DFT results

At the DD-r²SCANH with spin-orbit coupling level, La2C3N6 (C2/c, no. 15) shows a lowest direct band-to-band transition energy minus band gap in DD-r2SCANH of 0.14 eV. According to DD-r²SCANH with spin-orbit coupling, ScCsO2 (Fd-3m, no. 227) has a lowest direct band-to-band transition energy minus band gap in DD-r2SCANH of 0.00 eV. At the DD-r²SCANH with spin-orbit coupling level, Zn2SrO3 (Cmc21, no. 36) shows a lowest direct band-to-band transition energy minus band gap in DD-r2SCANH of 0.00 eV. At the DD-r²SCANH with spin-orbit coupling level, wurtzite AgBr shows a lowest direct band-to-band transition energy minus band gap in DD-r2SCANH of 0.00 eV. At the DD-r²SCANH level, DyNaS2 (R-3m, no. 166) (remark: 4f levels left out) shows a lowest direct band-to-band transition energy minus band gap in DD-r2SCANH of 0.92 eV. According to DD-r²SCANH with spin-orbit coupling, SnPtO4 (P2/m, no. 10) has a lowest direct band-to-band transition energy minus band gap in DD-r2SCANH of 0.00 eV. At the DD-r²SCANH with spin-orbit coupling level, In10Cd4CuAg5Li4S24 (P-4, no. 81) shows a lowest direct band-to-band transition energy minus band gap in DD-r2SCANH of 0.00 eV. According to DD-r²SCANH with spin-orbit coupling, Sn2ZnO3 (Imm2, no. 44) has a lowest direct band-to-band transition energy minus band gap in DD-r2SCANH of 0.14 eV. According to DD-r²SCANH, AlCo3O6 (Pc, no. 7) has a lowest direct band-to-band transition energy minus band gap in DD-r2SCANH of 0.00 eV. According to DD-r²SCANH with spin-orbit coupling, SbI3Br2Cl6 (P-1) has a lowest direct band-to-band transition energy minus band gap in DD-r2SCANH of 0.02 eV. According to DD-r²SCANH with spin-orbit coupling, AgAcSe2 (P21/c, no. 14) has a lowest direct band-to-band transition energy minus band gap in DD-r2SCANH of 0.00 eV.